Calculated properties

* huntite-type NdFe3(BO3)4, at 300 K: r²SCAN+U frequency below which heat is carried (50%) 82 cm-1, frequency below which heat is carried (90%) 225 cm-1
* orthorhombic Mg3MnSe4 in Pmn21, at 300 K: r²SCAN+rVV10 frequency below which heat is carried (50%) 40 cm-1, frequency below which heat is carried (90%) 93 cm-1
* wurtz-stannite Li2CdGeO4, at 300 K: r2SCAN frequency below which heat is carried (50%) 50 cm-1, frequency below which heat is carried (90%) 171 cm-1
* orthorhombic CuBSeS in I212121, at 600 K: r2SCAN frequency below which heat is carried (50%) 49 cm-1, frequency below which heat is carried (90%) 93 cm-1
* calcite CaCO3 in R-3c, at 300 K: r2SCAN frequency below which heat is carried (50%) 89 cm-1, frequency below which heat is carried (90%) 252 cm-1
* tetragonal Zn2SiSe4 in I-42m, at 600 K: r2SCAN frequency below which heat is carried (50%) 40 cm-1, frequency below which heat is carried (90%) 71 cm-1
* triclinic CuSbO3F in P-1, at 600 K: r2SCAN frequency below which heat is carried (50%) 60 cm-1, frequency below which heat is carried (90%) 225 cm-1
* Mg3CdS4 in P-43m, at 300 K: r2SCAN frequency below which heat is carried (50%) 45 cm-1, frequency below which heat is carried (90%) 150 cm-1
* ScVSbO6 in C2/c, at 300 K: r²SCAN+U frequency below which heat is carried (50%) 76 cm-1, frequency below which heat is carried (90%) 214 cm-1
* tetragonal SrAuF4 in I4/mcm, at 300 K: r2SCAN frequency below which heat is carried (50%) 39 cm-1, frequency below which heat is carried (90%) 121 cm-1
* LiNbO3-type MgSnO3, at 300 K: r2SCAN frequency below which heat is carried (50%) 77 cm-1, frequency below which heat is carried (90%) 154 cm-1
* monoclinic Sc2Ti2O7 in C2/m, at 300 K: r2SCAN frequency below which heat is carried (50%) 72 cm-1, frequency below which heat is carried (90%) 259 cm-1
* orthorhombic NiGa2O4 in Imma, at 600 K: r²SCAN+U frequency below which heat is carried (50%) 74 cm-1, frequency below which heat is carried (90%) 185 cm-1
* orthorhombic Sr2PbO4 in Pbam, at 300 K: r2SCAN frequency below which heat is carried (50%) 52 cm-1, frequency below which heat is carried (90%) 143 cm-1
* orthorhombic SrB5O7F3 in Cmc21, at 300 K: r2SCAN frequency below which heat is carried (50%) 66 cm-1
* hexagonal BaZn(CO3)F2 in P63/m, at 300 K: r2SCAN frequency below which heat is carried (50%) 52 cm-1, frequency below which heat is carried (90%) 244 cm-1